Simulation summary

WNb2S6 [P-6m2, no. 187], at 2 GPa; PBEsol+DMFT; γ_el 14.913 mJ/(mol K²)
Co3PtAl4 [Im-3m, no. 229]; PBEsol+DMFT; γ_el 36.040 mJ/(mol K²)
RhNi2Te6 [P-31m], (11-20) surface, 6.7 Å film; PBEsol+DMFT; γ_el 25.623 mJ/(mol K²)
Sc2Co3Si [P63/mmc, no. 194]; PBEsol+DMFT; γ_el 15.012 mJ/(mol K²)
Hf2CoNi6 [C2/m]; PBEsol+DMFT; γ_el 31.221 mJ/(mol K²)
ZnCo3Al2 [P4/mmm, no. 123]; PBEsol+DMFT; γ_el 6.642 mJ/(mol K²)
TaWCr2C4 [C2/m, no. 12], on the lattice of TaWV2C4; PBEsol+DMFT; γ_el 35.016 mJ/(mol K²)
PdPt3Ni6 [Pm, no. 6]; PBEsol+DMFT; γ_el 111.8 mJ/(mol K²)
ScHfRhZn [P4mm], (110) surface, 4.6 Å film; PBEsol+DMFT; γ_el 5.952 mJ/(mol K²)
VAs4 [C2/c, no. 15]; PBEsol+DMFT; γ_el 9.520 mJ/(mol K²)
Al2WMo [Fm-3m, no. 225]; PBEsol+DMFT; γ_el 12.652 mJ/(mol K²)
LuCoPb [P63/mmc, no. 194]; PBEsol+DMFT; γ_el 8.703 mJ/(mol K²)
Ta2Ti2CN [P3m1, no. 156]; PBEsol+DMFT; γ_el 15.528 mJ/(mol K²)
Mn2Fe3Pt3 [R-3m, no. 166], on the lattice of Mn2Fe3Co3; PBEsol+DMFT; γ_el 42.856 mJ/(mol K²)
Ni6SiGa [P4/mmm, no. 123]; PBEsol+DMFT; γ_el 31.288 mJ/(mol K²)
Rh2Co3Ni [C2/m, no. 12], +1% uniaxial strain along [001]; PBEsol+DMFT; γ_el 81.72 mJ/(mol K²)
Y3CoTe [P21/m, no. 11], +3% shear strain between [010] and [100]; PBEsol+DMFT; γ_el 7.280 mJ/(mol K²)
ScCo2Sn [Fm-3m, no. 225], at 15 GPa; PBEsol+DMFT; γ_el 28.412 mJ/(mol K²)
NiB [P63/mmc]; PBEsol+DMFT; γ_el 2.432 mJ/(mol K²)
AlB2-type TiB2 [P6/mmm, no. 191], -1.2% biaxial strain in the (10-10) plane; PBEsol+DMFT; γ_el 1.086 mJ/(mol K²); vs experiment: unstrained TiB2 (P6/mmm): Sommerfeld coefficient = 1.08 mJ/(mol K²)
Ta4NbN5 [P-6m2]; PBEsol+DMFT; γ_el 0.63 mJ/(mol K²)
Sr2Fe2BiSbN [Cm]; PBEsol+DMFT; γ_el 32.130 mJ/(mol K²)
VS2 [P42/mnm, no. 136], +3.38% shear strain between [001] and [110]; PBEsol+DMFT; γ_el 9.426 mJ/(mol K²)
Ti2CO [P-3m1, no. 164], on the lattice of Ti2CN; PBEsol+DMFT; γ_el 6.480 mJ/(mol K²)